Q: What does r2SCAN+rVV10 give for In4SbAs3 [P-43m]?
A: The volume V at T = 300 K is 29.88 Å³/atom, the ρ(300 K) is 5.60 g cm⁻³, the static-lattice bulk modulus is 56 GPa, the bulk modulus at 0 K is 55 GPa, the bulk modulus at 300 K is 55 GPa and the heat capacity C_p at 300 K is 191.2 J/(mol K).

Task: estimate the r²SCAN result for TlSCN [Pbcm].
Answer: C_V,m at 50 K 45.2 J/(mol K), C_V,m at 100 K 60.0 J/(mol K), C_V,m at 200 K 72.0 J/(mol K), C_V,m at 298 K 79.2 J/(mol K), C_V,m at 600 K 88.8 J/(mol K) and C_V,m at 1000 K 94.0 J/(mol K)

Q: What does PBEsol+DMFT give for TiNb2Si3Ge3 [C2]?
A: The Sommerfeld parameter γ is 5.724 mJ/(mol K²).

Task: estimate the r2SCAN+rVV10 result for amorphous Ga24Sb18Te25Se33 (at.%) (remark: a learned potential made the glass).
Answer: vibrational entropy S_vib at 300 K 5.17 k_B per atom and zero-point energy 23.6 meV per atom

Q: What does r²SCAN give for the palladium gold boride Pd3AuB [Amm2]?
A: The convex hull distance ΔE_hull is 59 meV per atom, the E_coh per atom is 4.55 eV per atom, the electronic density of states at the Fermi level N(E_F) is 0.33 per eV per atom, the bare electronic specific heat coefficient γ is 3.90 mJ/(mol K²), the crystallographic density D_x is 12.34 g cm⁻³ and the SOC-corrected formation energy is -0.166 eV per atom.

In the lab, AlF3 (R-3c) shows a heat capacity of 75.122 J/(mol K) (298.15 K) and a standard entropy of 66.44 J/(mol K) (298 K).
Q: What does GGA-PBEsol give for α-AlF3?
A: The orientation-averaged linear thermal expansion coefficient α_L(300 K) is 20.12 10⁻⁶/K, the linear thermal expansion coefficient perpendicular to the c axis at 300 K is 28.84 10⁻⁶/K, the linear expansion coefficient α_∥c at 300 K is 2.671 10⁻⁶/K, the average Grüneisen parameter at 300 K is 0.702, the constant-pressure heat capacity (Cp) at 300 K is 75.88 J/(mol K) and the entropy at 298.15 K is 68.60 J/(mol K).

Q: What does r²SCAN give for intermetallic Hf4Ti3Nb [Pmm2]?
A: The convex hull distance ΔE_hull is 55 meV per atom, the E_coh per atom is 5.70 eV per atom, the electronic density of states at the Fermi level N(E_F) is 0.89 per eV per atom, the bare electronic specific heat coefficient γ is 16.80 mJ/(mol K²), the crystallographic density D_x is 9.90 g cm⁻³ and the SOC-corrected formation energy is 0.040 eV per atom.

Q: What does r²SCAN give for the tantalum gallium aluminum carbide Ta4GaAlC2 [P-6m2]?
A: The convex hull distance ΔE_hull is 4 meV per atom, the E_coh per atom is 7.27 eV per atom, the electronic density of states at the Fermi level N(E_F) is 0.34 per eV per atom, the bare electronic specific heat coefficient γ is 6.32 mJ/(mol K²), the crystallographic density D_x is 12.34 g cm⁻³ and the SOC-corrected formation energy is -0.586 eV per atom.